DFT results

ordered Mg0.5Hg0.5Se [Cm, monoclinic] by r2SCAN+rVV10 and r2SCAN => second-order elastic constant C46 5.2 GPa
Be3(AsO4)2·2H2O [C2/c, monoclinic] by r2SCAN => effective mass m_n* for electrons 25° away from [101] 0.53 m_0, m_e* along b 0.57 m_0, effective mass m_n* for electrons 2° away from [10−1] 0.60 m_0
In2SrP2 [P6_3/mmc, hexagonal], hole-type charge carriers by r2SCAN + SOC (remark: The undoped crystal's own electrons and holes change the coefficient by 10 μV/K or more up to 10¹⁸ per cm³ at 900 K, and the second set's often at heavier doping and lower temperature too. Those values hang on the gap, and on giving electrons and holes the same relaxation time. r2SCAN usually makes a gap too narrow. HSE06 gives these bands a gap of 1.03 eV) => Seebeck coefficient at 900 K and a carrier concentration of 1e+18 cm⁻³ 453 μV K⁻¹, Seebeck coefficient at 900 K and a carrier concentration of 1e+19 cm⁻³ 286 μV K⁻¹, Seebeck coefficient at 900 K and a carrier concentration of 1e+20 cm⁻³ 117 μV K⁻¹
NiMg2I6 [P-31m, trigonal] by r2SCAN+U+rVV10 => NN Ni–I separation 2.80 angstrom, NN Mg–I separation 2.90 angstrom
wurtzite AlAs [P6_3mc, hexagonal], substitutional Si impurity at the Al site (Si_Al) by HSE06 (remark: further charges may be stable) => transition level (+1/-1) above E_v 2.08 eV, transition level (+1/-1) below E_c 0.32 eV
NiIrSi [F-43m, cubic], (110) slab, d_slab = 15.4 Å by r2SCAN => E_vac − E_F 5.05 eV
C16H14BaO8 [C2/c, monoclinic] by r2SCAN+rVV10 => Ba 5p electron count per atom (filled states) 6.0, mean energy of the filled barium 5p states measured from the valence band edge -10.09 eV, H 1s electron count per atom (filled states) 0.6, mean energy of the filled hydrogen 1s states measured from the valence band edge -5.58 eV, C 2p electron count per atom (filled states) 2.7, mean energy of the filled carbon 2p states measured from the valence band edge -4.47 eV
Os [P63/mmc] by vdW-DF3-opt2 => bulk modulus 416 GPa; vs experimental value: bulk modulus = 395 GPa (hcp)
ScNbSnC [P-6m2] by r2SCAN => absolute value of eQV_zz/h at the niobium nucleus 19.9 MHz, position of the highest-frequency peak in the niobium NQR spectrum 3.32 MHz, electric field gradient V_zz at C -0.18 ×10²¹ V/m², asymmetry parameter η of the C EFG tensor 0.00
brownmillerite GaMnCa2O5 [Ima2, orthorhombic] by r2SCAN+U => bulk modulus 136 GPa
MgNi4O8 [R-3m] by r2SCAN+U => basal-plane hole effective mass 6.5 m_0
GaCuPd2 [I4/mmm, tetragonal], (100) slab by r2SCAN => E_vac − E_F 4.54 eV
Bi2SrO6 [P-31m, trigonal], Sr on the Bi site (Sr_Bi) by r2SCAN with HSE06 band edges (remark: further charges may be stable) => triple donor level (+3/+2) above E_v 1.51 eV, triple donor level (+3/+2) below E_c 1.26 eV, double donor level (+2/+1) above E_v 1.84 eV, transition level (+1/-2) above E_v 2.36 eV
CdAt2 [P-3m1] by HSE06 => calculated E_g^dir 2.34 eV, calculated SOC-corrected band gap 1.22 eV, calculated minimum direct band gap with spin-orbit coupling 1.42 eV
SnTe2 [P6_3mc, hexagonal] by r2SCAN+rVV10 => bulk modulus 33 GPa
CuMg14FeO16 [P4/mmm] by r2SCAN+U => saturation magnetisation μ_0M_s 0.14 T, degree of spin polarisation at the Fermi energy 5 %